DFT results

At the r2SCAN+rVV10, harmonic, at constant volume level, AcAs (Fm-3m, #225) shows a harmonic phonon specific heat C_ph at 298 K using the r2SCAN functional of 48.6 J/(mol K).
According to DFT-r2SCAN, Sc4FeCu (P4/mmm, #123) has a formation energy relative to the convex hull of 96 meV/atom, a cohesive energy of 4.16 eV/atom, a Fermi-level density of states of 0.92 per eV per atom, a γ_band of 13.02 mJ/(mol K²) and a density ρ of 4.17 g/cm^3.
At the DFT-r2SCAN level, La3CrWO6S3 (P63/m, #176) shows a lattice vibrational entropy at 50 K of 25 J/(mol K), a lattice vibrational entropy at 100 K of 91 J/(mol K), a lattice vibrational entropy at 200 K of 224 J/(mol K), a lattice vibrational entropy at 298 K of 329 J/(mol K), a lattice vibrational entropy at 600 K of 549 J/(mol K) and a lattice vibrational entropy at 1000 K of 721 J/(mol K).
At the DFT-r2SCAN level, PdCu5Si2 (Immm, #71) shows a formation energy relative to the convex hull of 79 meV/atom, a cohesive energy of 4.23 eV/atom, a Fermi-level density of states of 0.29 per eV per atom, a γ_band of 5.52 mJ/(mol K²) and a density ρ of 8.14 g/cm^3.
At the PBEsol+DMFT level, CoPtNiSi3 (Pmm2) (-3.6% uniaxial strain along [100], other dimensions held) shows a Sommerfeld coefficient γ of 8.256 mJ/(mol K²).
According to r2SCAN+rVV10, La21.6Y9.6Al8.8O60 glass (remark: a learned potential made the glass) has a vibrational entropy at 300 K of 2.74 k_B per atom and an E_ZPE of 59.6 meV/atom.
At the r2SCAN+rVV10 level, Ta4Pd3S16 (C2/m, #12) shows a formation energy relative to the convex hull of 60 meV/atom, a cohesive energy of 4.92 eV/atom, a Fermi-level density of states of 0.11 per eV per atom, a γ_band of 6.2 mJ/(mol K²), a density ρ of 5.77 g/cm^3 and a formation energy per atom including spin-orbit coupling of -0.751 eV/atom.
At the PET-OMAD-S (machine-learned potential) level, L21 ZrPd2In shows a softest optical mode frequency at q = 0 (negative if unstable) of 83.88 1/cm, a coefficient of linear expansion at room temperature averaged over the three principal axes of 14.47 10⁻⁶/K, a Grüneisen γ(300 K) of 2.670, a heat capacity at constant pressure (300 K) of 100.28 J/(mol K) and an entropy at 298.15 K of 170.60 J/(mol K).
At the PBEsol+DMFT level, HfNb2WN4 (Pmm2, #25) shows a Sommerfeld coefficient γ of 4.440 mJ/(mol K²).
At the r2SCAN+U level, BiCoSbO6 (P42nm, #102) shows a lattice vibrational entropy at 50 K of 9.9 J/(mol K), a lattice vibrational entropy at 100 K of 40.5 J/(mol K), a lattice vibrational entropy at 200 K of 110.7 J/(mol K), a lattice vibrational entropy at 298 K of 172.8 J/(mol K), a lattice vibrational entropy at 600 K of 307.8 J/(mol K) and a lattice vibrational entropy at 1000 K of 416.7 J/(mol K).
At the r2SCAN+rVV10 level, Y4BiSb2As (P2/m, #10) shows a formation energy relative to the convex hull of 33 meV/atom, a cohesive energy of 4.98 eV/atom, a Fermi-level density of states of 0.11 per eV per atom, a γ_band of 2.00 mJ/(mol K²), a density ρ of 6.40 g/cm^3 and a formation energy per atom including spin-orbit coupling of -1.411 eV/atom.
According to r2SCAN, quasi-harmonic to first order, at constant pressure, with the electrons' part, if any, wolframite indium tantalate (InTaO4) (P2/c, #13) has a heat capacity at constant pressure at room temperature (r2SCAN) of 114.0 J/(mol K).